DFT results

| Formula | Symmetry | Functional | Polycrystalline longitudinal elastic wave velocity v_l [km/s] | Shear sound speed (polycrystalline) [km/s] | θ_D from elastic constants [K] |
|---|---|---|---|---|---|
| Ta3Pd | Pm-3n | SevenNet-0 (machine-learned potential) | 3.970 | 1.424 | 185.1 |
| copper thiophosphate | P-43m | PET-MAD-S 1.6 (machine-learned potential) | 5.531 | 2.866 | 370.0 |
| IrRhCdAl | F-43m | PET-OMat-S (machine-learned potential) | 4.759 | 2.327 | 313.1 |
| BaAg2ZnSn | Imm2 | DFT-PBEsol | 3.350 | 1.623 | 188.4 |